Calculated properties

r2SCANh predicts that BaAu2SiSe4 in C2221 has a net moment of 0.00 μB/formula unit.
r²SCAN gives AgBS2 in I-42d a total magnetic moment per formula unit of 0.00 μB.
r²SCAN gives TbAgSe2 in Pnma (remark: 4f moments left out) a net moment of 0.00 μB per formula unit.
r²SCAN predicts that AgNi7 in P4/mmm (remark: another spin order may be lower) has a total spin moment of 4.92 μB per formula unit.
r²SCAN predicts that La2Zr2O5SeS in I4mm has a magnetic moment of 0.00 μB per formula unit.
r²SCAN gives Sc3Au2In3 in P-62m a magnetic moment of 0.00 μB/formula unit.
PBEsol+SOC gives LuMn2Sn2 in I4/mmm (remark: not the ground state) a total spin moment per formula unit of 6.76 μB.
r²SCAN gives Mn5P2Se2 in P-4m2 (remark: the magnetic order is undecided) a magnetic moment per formula unit of 0.00 μB.
r2SCAN+rVV10 predicts that Al2Si8C9O in Pmc21 has a magnetic moment per formula unit of 0.00 μB.
HSE06 predicts that NiRhF6 in R-3 has a magnetic moment per formula unit of 3.00 μB.
GGA-PBE gives LaAuO3 in Pbcm a net moment per formula unit of 0.00 μB.
r2SCAN+rVV10 gives ZnBe2Cl6 in Ccce a magnetic moment of 0.00 μB per formula unit.